formula & space group & theory & result \\
\hline
LiIn2Ge & #225 & PET-MAD-S 1.6 (machine-learned potential) & unit cell volume (16 atoms) 348.8 Å³; volume per atom 21.80 Å³ \\
Rb2EuMgBi2 & #115 & r2SCAN+rVV10 & unit cell volume 238.8 Å³; number of formula units Z 1 \\
SiGe & #45 & HSE12s & unit cell volume 311.0 Å³; number of atoms in the cell 16; volume per atom 19.44 Å³ \\
SnSi7 & #215 & r2SCAN & unit cell volume 173.6 Å³; number of formula units Z 1; volume per atom 21.69 Å³ \\
LuRhB & I41md & r2SCAN & unit cell volume 184.9 Å³; number of atoms in the cell 12 \\
Cu5Co3 & #187 & r2SCAN & unit cell volume 99.49 Å³; number of formula units Z 1 \\
Au2WSiTe5 & P-1 & r2SCAN+rVV10 & unit cell volume (36 atoms) 1002 Å³ \\
calcite-type ScBO3 & R-3c & r2SCAN & unit cell volume (hexagonal axes) 300.3 Å³; number of formula units Z 6 \\
LuNiIrB & P1 & r2SCAN & unit cell volume 167.5 Å³; number of atoms in the cell 12 \\
CsAcMo2O8 & P-3m1 & HSE06 & unit cell volume 291.4 Å³; number of formula units Z 1 \\
TiNb5NiPt & #25 & r2SCAN & unit cell volume (Z = 1) 132.5 Å³; volume per atom 16.57 Å³ \\
SmSnO & #129 & r2SCAN & unit cell volume (Z = 2) 134.2 Å³ \\
Ca2LaAlN & #65 & r2SCAN & unit cell volume (10 atoms) 245.1 Å³; volume per atom 24.51 Å³ \\
Ni3Sn & #59 & r2SCAN & unit cell volume (Z = 2) 100.2 Å³; volume per atom 12.53 Å³ \\
CaAuAl & #129 & AM05 & unit cell volume (6 atoms) 129.7 Å³ \\
IrCoGeSi & #4 & SevenNet-0 (machine-learned potential) & unit cell volume 110.4 Å³; number of formula units Z 2; volume per atom 13.80 Å³ \\